Computed values

SrCaCu2O4 [P4/mmm] by MACE-MPA-0 (machine-learned potential) => volume of the unit cell 102.7 Å³, number of atoms in the cell 8, volume per atom 12.84 Å³
Sc₅Ge₂ [Ibam] by DFT-r2SCAN => volume of the unit cell (28 atoms) 583.0 Å³
Cs₂MnCl₄Br₂ [I4/mmm] by DFT-r2SCAN => volume of the unit cell (18 atoms) 568.7 Å³
Sr₂PdIn₃ [Cm] by DFT-r2SCAN => volume of the unit cell 332.2 Å³, number of atoms in the cell 12
Li₃Mn₄CuP₄ [P4/nmm] by DFT-r2SCAN => volume of the unit cell 380.6 Å³, number of formula units Z 2, volume per atom 15.86 Å³
CaBi7V8O32 [P1] by DFT-r2SCAN => volume of the unit cell (96 atoms) 1267 Å³
Hf₂TiZnN [P4/mmm] by DFT-r2SCAN => volume of the unit cell 78.40 Å³, number of formula units Z 1, volume per atom 15.68 Å³
B2PN [Pmc21] by DFT-PBEsol => volume of the unit cell 68.62 Å³, number of formula units Z 2
ordered LuCl₁.₅I₁.₅ [P6̄] by DFT-PBEsol => volume of the unit cell 260.1 Å³, number of atoms in the cell 8, volume per atom 32.51 Å³
GeSb₄Te₄ [P3̄m1] by r2SCAN+rVV10 => volume of the unit cell 277.5 Å³, number of atoms in the cell 9
GaAl₇As₈ [P3m1] by PET-OMAD-S (machine-learned potential) => volume of the unit cell 366.0 Å³, number of formula units Z 1
CuZr [Cm] by EAM (force field) (remark: doubtful: it relaxed to a cell whose proportions differ from the given one's by over 8%) => volume of the unit cell (16 atoms) 291.0 Å³